First-principles data

r²SCAN run on Cd4Te2SeS (I-42m) finished: unit-cell volume (16 atoms) = 495.2 Å³
r2SCAN+rVV10 run on Ti4SnSe8 (P-3m1) finished: volume of the unit cell (Z = 1) = 316.6 Å³, volume per atom = 24.35 Å³